Computed values

DFT-r2SCAN predicts that LiIO3 (Pna21) has a highest polar LO phonon frequency of 860 1/cm.
DFT-r2SCAN gives MgTa2O6 (Pbcn) a highest polar LO phonon frequency of 904 1/cm.
r²SCAN and r²SCAN+rVV10 gives santite (KB5O6(OH)4·2H2O) a highest polar LO phonon frequency of 3557 1/cm.
r²SCAN+U and HSE06 predicts that CuNiP2O7 (C2, no. 5) has a highest polar LO phonon frequency of 1259 1/cm.
r²SCAN+U and HSE06 gives MnGe(BO3)2 (R-3, no. 148) a highest polar LO phonon frequency of 1419 1/cm.
r²SCAN and r²SCAN+rVV10 predicts that GaGeSbSe (P3m1, no. 156) has a highest polar LO phonon frequency of 297 1/cm.
DFT-r2SCAN predicts that cotunnite-type CaH2 (Pnma) has a highest polar LO phonon frequency of 1204 1/cm.
DFT-r2SCAN gives BaGaTaO5 (C2/c, no. 15) a highest polar LO phonon frequency of 775 1/cm.
DFT-r2SCAN predicts that Cs2PtC2 (P-3m1, no. 164) has a highest polar LO phonon frequency of 551 1/cm.
DFT-r2SCAN predicts that Sr3Al2N4 (Pnna, no. 52) has a highest polar LO phonon frequency of 758 1/cm.
Experimentally, CeO2 (Fm-3m) has a zone-centre LO phonon of 597 cm⁻¹ (F1u mode). DFT-r2SCAN gives ceria (CeO2) (Fm-3m, no. 225) a highest polar LO phonon frequency of 542 1/cm.
DFT-r2SCAN predicts that La4O4S3 (Amm2, no. 38) has a highest polar LO phonon frequency of 522 1/cm.
DFT-r2SCAN predicts that BaCaF4 (P4/mmm, no. 123) has a highest polar LO phonon frequency of 410 1/cm.
DFT-r2SCAN gives LaCuZnAs2 (P3m1, no. 156) a highest polar LO phonon frequency of 227 1/cm.
r²SCAN and r²SCAN+rVV10 gives SrCaZnSbAs (Cmc21, no. 36) a highest polar LO phonon frequency of 255 1/cm.
DFT-r2SCAN predicts that Na2Pd3O4 (Immm) has a highest polar LO phonon frequency of 607 1/cm.
r²SCAN and r²SCAN+rVV10 predicts that MgHg2CdS4 (I-42m) has a highest polar LO phonon frequency of 365 1/cm.
PBEsol+U predicts that SrRuO4 (I41/a) has a highest polar LO phonon frequency of 819 1/cm.
DFT-r2SCAN predicts that Na2CaP4O12 (P4/nbm, no. 125) has a highest polar LO phonon frequency of 1354 1/cm.
r²SCAN+U and HSE06 gives BaTi8O16 (P-1, no. 2) a highest polar LO phonon frequency of 812 1/cm.
r²SCAN and HSE06 predicts that RuOF (P42/m, no. 84) has a highest polar LO phonon frequency of 758 1/cm.
r²SCAN+U and HSE06 gives SrCaMn(PO4)2 (P-1, no. 2) a highest polar LO phonon frequency of 1158 1/cm.
DFT-r2SCAN predicts that Na2W2O7 (Cmc21, no. 36) has a highest polar LO phonon frequency of 973 1/cm.
r²SCAN and r²SCAN+rVV10 gives alpha-ZrI2 (P21/m, no. 11) a highest polar LO phonon frequency of 226 1/cm.
r²SCAN and HSE06 predicts that Cr2(CN2)3 (R-3c, no. 167) has a highest polar LO phonon frequency of 2226 1/cm.
r²SCAN+U+rVV10 and HSE06 gives C4H8MnN2O6 (C2/c) a highest polar LO phonon frequency of 3381 1/cm.
DFT-r2SCAN predicts that Na4SnS4 (P-421c) has a highest polar LO phonon frequency of 369 1/cm.
r²SCAN and r²SCAN+rVV10 predicts that CdC10N2H8I2 (Cmmm, no. 65) (remark: has imaginary modes) has a highest polar LO phonon frequency of 3205 1/cm.